Simulation summary

When Ca2RhPd [P4/mmm] is calculated with r²SCAN, the plasma frequency is 5.45 eV, the r.m.s. Fermi speed is 8.38 ×10⁵ m/s, the figure of merit ρ$_{0λ}$ is 14.3 ×10⁻¹⁶ Ω m², the min. plasma freq. is 4.87 eV, the maximum plasma frequency is 5.71 eV and the figure of merit ρλ along the optimal transport axis is 13.4 ×10⁻¹⁶ Ω m².
When Ge2 Sc6 Se3 Sn1 [C2/m, no. 12] is calculated with r²SCAN, the plasma frequency is 2.26 eV, the r.m.s. Fermi speed is 4.62 ×10⁵ m/s, the figure of merit ρ$_{0λ}$ is 48.6 ×10⁻¹⁶ Ω m², the min. plasma freq. is 2.02 eV, the maximum plasma frequency is 2.56 eV and the figure of merit ρλ along the optimal transport axis is 42.0 ×10⁻¹⁶ Ω m².
We ran r²SCAN on the Y-Pt-Cu compound Y$_{2}$PtCu$_{3}$ [Pmm2, no. 25] and found that its plasma frequency is 4.76 eV, its r.m.s. Fermi speed is 5.18 ×10⁵ m/s, its figure of merit ρ$_{0λ}$ is 12.3 ×10⁻¹⁶ Ω m², its min. plasma freq. is 3.87 eV, its maximum plasma frequency is 5.17 eV and its figure of merit ρλ along the optimal transport axis is 10.5 ×10⁻¹⁶ Ω m².
We ran r2SCAN+rVV10 on the Ba-Sr-Pd-In compound BaSrPdIn [R3m, no. 160] and found that its plasma frequency is 3.30 eV, its r.m.s. Fermi speed is 4.41 ×10⁵ m/s, its figure of merit ρ$_{0λ}$ is 22.1 ×10⁻¹⁶ Ω m², its min. plasma freq. is 2.77 eV, its maximum plasma frequency is 3.53 eV and its figure of merit ρλ along the optimal transport axis is 19.4 ×10⁻¹⁶ Ω m².
We ran r²SCAN on yttrium rhodium copper boride (Y$_{2}$Rh$_{4}$Cu$_{2}$B) [I4/mmm, no. 139] and found that its plasma frequency is 3.93 eV, its r.m.s. Fermi speed is 6.44 ×10⁵ m/s, its figure of merit ρ$_{0λ}$ is 20.7 ×10⁻¹⁶ Ω m², its min. plasma freq. is 3.01 eV, its maximum plasma frequency is 4.32 eV and its figure of merit ρλ along the optimal transport axis is 17.4 ×10⁻¹⁶ Ω m².
When the Ni-Ir-Sn compound NiIrSn$_{2}$ [Pnnm, no. 58] is calculated with r²SCAN, the plasma frequency is 5.40 eV, the r.m.s. Fermi speed is 6.97 ×10⁵ m/s, the figure of merit ρ$_{0λ}$ is 12.3 ×10⁻¹⁶ Ω m², the min. plasma freq. is 4.10 eV, the maximum plasma frequency is 6.01 eV and the figure of merit ρλ along the optimal transport axis is 10.2 ×10⁻¹⁶ Ω m².
We ran r²SCAN on the Co-Ni-Rh compound Co$_{2}$Ni$_{4}$Rh$_{3}$ [P-1, no. 2] and found that its plasma frequency is 4.30 eV, its r.m.s. Fermi speed is 3.08 ×10⁵ m/s, its figure of merit ρ$_{0λ}$ is 11.6 ×10⁻¹⁶ Ω m², its min. plasma freq. is 4.04 eV, its maximum plasma frequency is 4.52 eV and its figure of merit ρλ along the optimal transport axis is 10.8 ×10⁻¹⁶ Ω m².
When the Fe-Al compound Fe$_{2}$Al [I4/mmm, no. 139] is calculated with r²SCAN, the plasma frequency is 6.33 eV, the r.m.s. Fermi speed is 6.92 ×10⁵ m/s, the figure of merit ρ$_{0λ}$ is 9.88 ×10⁻¹⁶ Ω m², the min. plasma freq. is 6.07 eV, the maximum plasma frequency is 6.81 eV and the figure of merit ρλ along the optimal transport axis is 8.43 ×10⁻¹⁶ Ω m².